* Na2PtO3 (space group Fddd), at 600 K: r²SCAN median mean free path of heat-carrying phonons 30 nm, median group velocity of heat-carrying phonons 2.8 km s⁻¹, median relaxation time of heat-carrying phonons 10 ps
* FeCo4Ga3 (space group R-3m): PBEsol+DMFT long-time d-shell moment in the paramagnet (maximum over sites) 2.557 Bohr magnetons, instantaneous d-shell moment (maximum over sites) 2.764 Bohr magnetons
* MnRhPtAl (space group F$\bar{4}$3m), lattice fixed to that of MnCoPtAl: GGA-PBEsol lowest optical phonon frequency at Γ (imaginary shown as negative) 167.7 1/cm
* TiO2 (space group P42/mnm), P migration by the interstitial mechanism, rutile, charge +5: HSE (remark: In r2SCAN a form with the displaced host atom further from the guest, or the host further rearranged, lies up to 0.5 eV below the lowest compact form) migration energy (E$_m$) parallel to [0 0 1] 0.68 eV
* AuAsSe (space group P21/c): r2SCAN+rVV10 occupation n_5d per Au atom 9.5, mean energy of the filled gold 5d states measured from the valence band edge -4.69 eV, occupation n_4s per As atom 1.8, mean energy of the filled arsenic 4s states measured from the valence band edge -10.83 eV, occupation n_4p per As atom 3.2, mean energy of the filled arsenic 4p states measured from the valence band edge -3.73 eV
* CaMg$_2$Ga (space group Cmcm): r²SCAN Im ε$_{inter}$ at ħω = 0.5 eV 19, Im ε$_{inter}$ at ħω = 0.75 eV 23, Im ε$_{inter}$ at ħω = 1 eV 23, Im ε$_{inter}$ at ħω = 1.25 eV 33, Im ε$_{inter}$ at ħω = 1.5 eV 46, Im ε$_{inter}$ at ħω = 2 eV 26
* La$_3$CoO$_6$ (space group Cmc2$_1$): r2SCAN+U shear modulus 44.4 GPa, E 118 GPa, ν 0.33, theoretical density 6.00 g cm⁻³, inverse volume compressibility 115 GPa, elastic anisotropy (universal index) 0.29
* TaAu$_3$ (space group P4/mmm): r²SCAN principal EFG component V$_{zz}$ at the Ta site 11.3 ×10²¹ V/m², electric field gradient asymmetry η at the tantalum nucleus 0.00, magnitude of e²qQ/h at the Ta site 868 MHz, Ta NQR frequency ν$_{NQR}$ (highest line) 186 MHz